Within r²SCAN+rVV10, iron niobium selenide (Fe2NbSe3) (No. 11) is found to have a magnetic moment of 4.89 μB per formula unit. platinum aluminum silicide (Pt4Al5Si3) (No. 111) was studied in DFT-PBEsol, where its magnetic moment equals 0.00 μB per formula unit. Within DFT (r2SCAN), the Mg-Tl-Pb compound Mg13TlPb5 (No. 156) is found to have a magnetic moment of 0.00 μB per formula unit. MgGe4V8O16F8 (No. 1) was studied in r²SCAN+U, where its magnetic moment equals 0.00 μB per formula unit. Within WC, L12 Fe3Ga (No. 221) is found to have a magnetic moment of 6.74 μB per formula unit. tantalum titanium vanadium oxide (TaTi2VO8) (No. 47) was studied in BLYP (remark: another spin order may be lower), where its magnetic moment equals 1.80 μB per formula unit. Within r²SCAN+U, strontium chromium oxide (Sr3Cr2O5) (No. 71) is found to have a magnetic moment of 0.00 μB per formula unit. Within DFT (r2SCAN), Ti2Sb2O (I4/mmm) is found to have a magnetic moment of 0.00 μB per formula unit. Al2GeSe (No. 115) was studied in r²SCAN+rVV10, where its magnetic moment equals 0.00 μB per formula unit. A-type Gd2O3 was studied in r²SCANh (remark: other calculations of this phase find no net moment), where its magnetic moment equals 14.0 μB per formula unit. Within DFT (r2SCAN), the Sc-Ir-Sn compound ScIr2Sn2 (No. 164) is found to have a magnetic moment of 0.00 μB per formula unit. Within DFT (r2SCAN), MnPdF6 (R-3) is found to have a magnetic moment of 1.00 μB per formula unit. Within hybrid DFT (HSE06), Ag2CuF4 (Cmce) (remark: other calculations of this phase find no net moment) is found to have a magnetic moment of 1.00 μB per formula unit. the V-Cr compound V3Cr5 (No. 123) was studied in DFT (r2SCAN), where its magnetic moment equals 0.67 μB per formula unit. cubic BaPuO3 was studied in HISS (remark: other calculations of this phase find no net moment), where its magnetic moment equals 4.0 μB per formula unit. BiHgSe2Br (C2/m) was studied in r²SCAN+rVV10, where its magnetic moment equals 0.00 μB per formula unit. Within DFT-PBE, zirconium nickel phosphide (ZrNi4P2) (No. 136) is found to have a magnetic moment of 0.00 μB per formula unit. gadolinium platinum silicide (GdPt6Si3) (No. 176) was studied in DFT (r2SCAN) (remark: the magnetic order is undecided), where its magnetic moment equals 0.00 μB per formula unit. potassium gold cobalt oxide (K2AuCoO4) (No. 6) was studied in DFT-PBEsol, where its magnetic moment equals 0.00 μB per formula unit. ScTi5Co6 (Immm) was studied in DFT (r2SCAN), where its magnetic moment equals 4.63 μB per formula unit. Within DFT (r2SCAN), the V-Os compound VOs8 (No. 139) is found to have a magnetic moment of 0.00 μB per formula unit. hexagonal Mn3Sn (P63/mmc) was studied in r²SCAN+rVV10 (remark: other calculations of this phase find no net moment), where its magnetic moment equals 11.08 μB per formula unit. Within DFT (r2SCAN), the Fe-Co-Zn compound Fe14CoZn (No. 65) is found to have a magnetic moment of 38.45 μB per formula unit. lanthanum indium titanium oxide (LaInTi2O6) (No. 225) was studied in hybrid DFT (HSE06), where its magnetic moment equals 0.00 μB per formula unit.